[r2SCAN] ThNF in R-3m, rhombohedral: r2SCAN electronic dielectric constant = 4.93
[r2SCAN] KCu3S2 in C2/m: r2SCAN electronic dielectric constant = 7.18
[r2SCAN] Tl2PbTe2 in R-3m: r2SCAN electronic dielectric constant = 18.18
[r2SCAN] TlPd2S3 in P-3m1, trigonal: r2SCAN electronic dielectric constant = 16.06
[r2SCAN] Mo2B2TeSe5 in P3m1: r2SCAN electronic dielectric constant = 11.22
[r2SCAN] Na4SrP2 in R-3m, rhombohedral: r2SCAN electronic dielectric constant = 6.60
[r2SCAN] AgP2 in P21/c, monoclinic: r2SCAN electronic dielectric constant = 12.75
[r2SCAN] NaIOF4 in I4, tetragonal: r2SCAN electronic dielectric constant = 1.84
[r2SCAN] ZnAlPSe in Pbam, orthorhombic: r2SCAN electronic dielectric constant = 6.77
[r2SCAN] Tl3TaO4 in P63, hexagonal: r2SCAN electronic dielectric constant = 4.93
[r2SCAN] Cs2MgBr4 in Pnma, orthorhombic: r2SCAN electronic dielectric constant = 2.60
[r2SCAN] antiperovskite Rb3AuO in Pm-3m, cubic: r2SCAN electronic dielectric constant = 4.98